Calculated properties

Crystal, Space group, Theory, ΔH_f [eV atom⁻¹]
C6F4S4, "P2_1/c, No. 14", rVV10, -0.3
KEuGeS4, "P2_1, No. 4", r²SCANh, -1.3